Simulation summary

Ag₄Te₃S₈ (R3̄m); r2SCAN; field gradient Vzz (Te) 8.17 ×10²¹ V/m²; field gradient's asymmetry (Te) 0.22
Cu₅Au₂Al₂ (C2/m); r2SCAN; field gradient Vzz (Al) 2.02 ×10²¹ V/m²; field gradient's asymmetry (Al) 0.56; quadrupole coupling size (Al) 7.14 MHz; highest NQR line (Al) 2.03 MHz